DFT results

| crystal | symmetry | theory | N(E) within ~0.2 eV of E<sub>F</sub> [states/eV per atom] | average Fermi velocity [10⁵ m/s] |
|---|---|---|---|---|
| Li2PdIn | F-43m | rev-vdW-DF2 | 0.378 | 8.750 |